Compound & Theory & Remark & Conduction-band edge of the film above that of the substrate [eV] \\
\hline
F-43m GaAs(110) on I-42d CuInSe2(110) & HSE & this method missed its lab check & 0.77 \\
F-43m AlAs(110) on I-42d CuInS2(110) & r²SCAN+rVV10 & this method missed its lab check & 1.13 \\